First-principles data

crystal	symmetry	case	functional	remark	result
Cs3PtH5 (cesium platinum hydride)	P4/mbm	hole carriers	HSE06+SOC	-	Seebeck coefficient α for a doping density of 1e+18/cm³ at 300 K 448 uV/K; Seebeck coefficient α for a doping density of 1e+19/cm³ at 300 K 254 uV/K; Seebeck coefficient α for a doping density of 1e+20/cm³ at 300 K 95 uV/K
Bi3Ga5O12 (bismuth gallium oxide)	Ia-3d	oxygen interstitial, Δμ at the growth limit of lowest defect ΔH_f	r2SCAN with HSE06 band edges	further charges may be stable	formation energy E_f of the defect with charge 0 for a Fermi level at the top of the valence band 3.02 eV; formation energy E_f of the defect with charge -2 for a Fermi level at the top of the valence band 5.97 eV
RuSbO4	I41md	evaluated at temperature T = 600 K	DFT-r2SCAN	-	phonon thermal conductivity in the a direction inside one 100 nm grain 10 W m⁻¹ K⁻¹; phonon thermal conductivity in the b direction inside one 100 nm grain 10 W m⁻¹ K⁻¹; intragranular κ_lat along the c axis (grain size 100 nm) 14 W m⁻¹ K⁻¹
MnNp3S6	Cmc21	-	DFT-r2SCAN	-	distance to the convex hull 33 meV atom⁻¹; cohesive energy 5.28 eV per atom; D_calc 6.66 g/cm3; spin-orbit-corrected formation energy per atom -1.831 eV per atom
lacunar spinel GaV4S8	F-43m	-	HSE06+D3	-	formation energy per atom -1.20 eV per atom
MgMn10N8 (magnesium manganese nitride)	C2/m	-	DFT-r2SCAN	-	calculated band gap 0.00 eV
Au6Ge2Bi	C2/m	-	DFT-r2SCAN	-	L* value 90; a* 0.00; CIE 1976 b* coordinate 1; chroma in the CIE L*a*b* colour space 2
Ca-Rh-Ni-Zn compound Ca2RhNiZn	Imm2	-	DFT-r2SCAN	-	lowest zone-centre optic mode frequency (negative when imaginary) 113.2 1/cm
Mg2CrO2(BO3)	Pbam	-	r2SCAN+U	-	distance to the convex hull 0.0 meV atom⁻¹; D_calc 3.78 g/cm3
CrRuB4 (chromium ruthenium boride)	Pmma	(013) face, non-spin-polarized	DFT-r2SCAN	-	surface formation energy 3.21 J m⁻²
BiMg2O2(PO4)	Pnma	bismuth-on-magnesium antisite, 4c (0.41, 0.25, 0.8)	DFT-HSE06	further charges may be stable	(1+/1-) transition level above the valence band 4.22 eV; (1+/1-) transition level below the conduction band 0.86 eV
CuSe2O5	P21/c	-	r2SCAN+U	-	principal EFG component V_zz at the Cu site -17.1 ×10²¹ V/m²; electric field gradient asymmetry η at the copper nucleus 0.25; size of the Cu NMR quadrupolar coupling C_Q 91.1 MHz; highest pure quadrupole resonance frequency of copper 46.0 MHz
Ba-Sr-Ca-Sn compound BaSrCa2Sn2	Pmn21	-	LAK	doubtful: it includes the strain energy of another functional's geometry	mixing energy relative to BaCaSn and SrCaSn in the Pnma structure 4.396 meV atom⁻¹
CaPd3Si2	Imma	-	DFT-r2SCAN	-	L* value 72; a* -5; CIE 1976 b* coordinate -1; chroma in the CIE L*a*b* colour space 5
Sc-Co-Zn compound Sc2CoZn3	R-3m	-	DFT-r2SCAN	-	intraband plasma frequency 4.37 eV; Fermi-surface rms average of v_F 4.64 ×10⁵ m/s; ρ·λ 12.7 ×10⁻¹⁶ Ω m²; ħω_p,min 3.69 eV; ħω_p (max) 4.67 eV; resistivity × MFP along the best axis 11.1 ×10⁻¹⁶ Ω m²
Zr4NiC3 (zirconium nickel carbide)	P63/mmc	-	DFT-r2SCAN	-	ρλ product along the least favorable axis 61.1 ×10⁻¹⁶ Ω m²
CaLa2Ag9	R-3m	-	DFT-r2SCAN	-	real part of the dielectric function at 633 nm -13; imaginary relative permittivity (2nk) at 633 nm 13
TiNb4S9	P63/mmc	-	DFT (LDA)	-	net spin moment 0.00 μB per atom
P4/mmm NbIr(101) on Pnma GeSe(100)	-	-	r2SCAN+rVV10	-	shortest interfacial contact distance 2.40 Å; interface dipole potential step ΔV 0.263 eV
Al4P3Sb	R3m	-	DFT-PBEsol	-	N(E) within ~0.2 eV of E_F 0.053 states/eV per atom
Sr-Pd-Al compound SrPd4Al6	P-6m2	-	DFT-r2SCAN	-	real part of the dielectric function at 633 nm -12; imaginary relative permittivity (2nk) at 633 nm 13
W-Co-Ir compound W2CoIr9	P4/mmm	-	DFT-r2SCAN	-	tungsten 5d occupation number per atom 4.8; occupied W 5d band centre relative to E_F -4.10 eV; cobalt 3d occupation number per atom 7.6; occupied Co 3d band centre relative to E_F -2.72 eV; iridium 5d occupation number per atom 7.9; occupied Ir 5d band centre relative to E_F -3.78 eV
Ca-La-Sn compound CaLa3Sn2	Ibam	-	DFT-r2SCAN	-	tin 5p occupation number per atom 3.2; occupied Sn 5p band centre relative to E_F -1.60 eV
Ca2ScTcO6 (calcium scandium technetium oxide)	P21/c	-	DFT-r2SCAN	-	net spin moment 0.20 μB per atom